When CGaNb2 MAX phase [P6_3/mmc, no. 194] is calculated with r²SCAN, the computed band gap is 0.0 eV.
We ran HISS on BrCl5PtTl2 [I4mm, no. 107] and found that its computed band gap is 3.3 eV.
When amorphous 91.3HfO2-8.7Al2O3 (mol%) is calculated with r²SCAN (remark: a learned potential made the glass), the static dielectric constant is 16.964.
When Ta on Sc's site in ScTaO4 [Pnc2] (in the growth that favours it most) is calculated with r2SCAN with HSE06 band edges (remark: further charges may be stable), the formation energy with Fermi level in mid gap is -2.85 eV.
We ran r²SCAN on La3Al4Sn2 [C2/m] and found that its interband ε2 (3 eV) is 17 and its interband ε2 (5 eV) is 8.6.
We ran BLYP on WNbPt2 [Cmmm] and found that its lowest optical phonon at the zone centre (negative if imaginary) is 64.35 cm⁻¹.
We ran r²SCAN on CeOsP2 [R-3m] and found that its electron density of states mass is 1.7 m_e, its effective density of conduction states at 300 K is 5.3e+19 per cm³, its distance to the next conduction band is 0.16 eV, its hole mass is 0.80 m_e, its hole density of states mass is 2.8 m_e and its effective density of valence states at 300 K is 1.2e+20 per cm³.
When Ru2Si2Yb [I4/mmm, no. 139] is calculated with r²SCAN, the mean Bader charge (Yb) is 1.56 e, the mean Bader charge (Ru) is -1.10 e and the mean Bader charge (Si) is 0.32 e.
When Ac2IrLiO6 [R-3, no. 148] is calculated with r²SCAN, the volume is 13 Å³ per atom.
We ran HSE on BrCl2F4IK4 [Amm2, no. 38] ((001) biaxial strain, ε∥ = -4.5%, ε⊥ = 0) and found that its computed smallest direct gap is 3.242 eV.
When electrons in MgInGaTe4 [I-4] is calculated with HSE06+SOC, the Seebeck coefficient at 600 K (doping 1e+18 per cm³) is -592 μV/K, the Seebeck coefficient at 600 K (doping 1e+19 per cm³) is -397 μV/K, the Seebeck coefficient at 600 K (doping 1e+20 per cm³) is -219 μV/K and the Seebeck coefficient at 600 K (doping 1e+21 per cm³) is -96 μV/K.
When AuGa2Pd6 [Fmmm, no. 69] is calculated with r²SCAN, the interband ε2 (0.5 eV) is 48, the interband ε2 (0.75 eV) is 33, the interband ε2 (1 eV) is 30, the interband ε2 (1.25 eV) is 23, the interband ε2 (1.5 eV) is 19 and the interband ε2 (2 eV) is 14.
We ran r2SCAN+rVV10 on Ag3Br4Rb [I-42m, no. 121] and found that its volume is 29 Å³ per atom.
When Ba3HfIr2O9 [P63/mmc] is calculated with r²SCAN, the rms displacement along one axis at 0 K (Ba) is 0.036 Å, the rms displacement along one axis at 0 K (Hf) is 0.026 Å, the rms displacement along one axis at 0 K (Ir) is 0.025 Å and the rms displacement along one axis at 0 K (O) is 0.057 Å.
When Mg2MnNi3 [R-3m, no. 166] is calculated with r²SCAN, the bulk modulus is 115 GPa.
When AsSiTa [P4/nmm, no. 129] is calculated with HSE06+SOC, the undoped conductivity over relaxation time (a, 300 K) is 110 ×10¹⁸ per Ω m s, the undoped conductivity over relaxation time (a, 600 K) is 120 ×10¹⁸ per Ω m s, the undoped conductivity over relaxation time (a, 900 K) is 130 ×10¹⁸ per Ω m s, the undoped conductivity over relaxation time (c, 300 K) is 130 ×10¹⁸ per Ω m s, the undoped conductivity over relaxation time (c, 600 K) is 120 ×10¹⁸ per Ω m s and the undoped conductivity over relaxation time (c, 900 K) is 120 ×10¹⁸ per Ω m s.
When Ba4I3S [P2/c, no. 13] is calculated with r2SCAN+rVV10, the formation energy is -1.8 eV per atom.
When the (321) surface of Ba2AuSb [Fm-3m] is calculated with r2SCAN+rVV10, the surface energy is 0.7 J/m².
We ran GFN1-xTB (tight binding) on PbPt7 [Fm-3m, no. 225] and found that its volume is 18 Å³ per atom.
When Bi2CaIn2Sn [Pmc2_1, no. 26] is calculated with r2SCAN+rVV10, the band centre from the Fermi level (filled shells, Sn 5p) is -2.82 eV, the electrons per atom (filled shells, Bi 6s) is 1.8, the band centre from the Fermi level (filled shells, Bi 6s) is -11.09 eV, the electrons per atom (filled shells, Bi 6p) is 3.4 and the band centre from the Fermi level (filled shells, Bi 6p) is -2.93 eV.
We ran optB88-vdW on Co4Pd (10-11) [R-3m, no. 166] (thickness t = 4.4 Å) (remark: doubtful: it includes the strain energy of another functional's geometry) and found that its surface energy is 2.5 J/m².
When ZrCu3Zn [P21/m] is calculated with r²SCAN, the interband ε2 (3 eV) is 12 and the interband ε2 (5 eV) is 8.7.
When GeMnTi [P-62m, no. 189] (double counting: fixed, bands: pbesol, kelvin: 600) is calculated with PBEsol+DMFT at 600 K with a fixed double counting, paramagnetic, the paramagnet's gap by DMFT is 0.0 eV, the mass enhancement by DMFT is 1.41, the electronic heat capacity coefficient γ by DMFT, per formula unit is 3.6 mJ/(mol K²), the paramagnet's largest lasting local moment along one axis by DMFT is 0.36 μB and the largest instantaneous local moment along one axis by DMFT is 1.98 μB.
We ran r2SCAN+SOC on MoSBr [F-43m] (remark: The undoped crystal's own electrons and holes change the coefficient by 10 μV/K or more up to 10¹⁸ per cm³ at 600 K and up to 10²⁰ at 900 K, and the second set's often at heavier doping and lower temperature too. Those values, of which some even have their sign reversed, hang on the gap, and on giving electrons and holes the same relaxation time. r2SCAN usually makes a gap too narrow. HSE06 gives these bands a gap of 1.72 eV; The holes are so heavy that they may hop rather than move in bands, which the calculation assumes) and found that its undoped Seebeck coefficient with scattering by density of states (600 K) is -869 μV/K and its undoped Seebeck coefficient with scattering by density of states (900 K) is -587 μV/K.